Calculated properties

With r2SCAN+rVV10, we obtain for NH$_{4}$AuBr$_{3}$ [Pmc2$_{1}$] an energy above hull of 0.0 meV/atom, a cohesive energy of 2.95 eV/atom, a states at Fermi level of 0.06 per eV per atom, an unenhanced Sommerfeld coefficient of 1.26 mJ/(mol K²), a density of 4.77 g/cm³ and a formation energy with spin-orbit coupling of -0.462 eV/atom.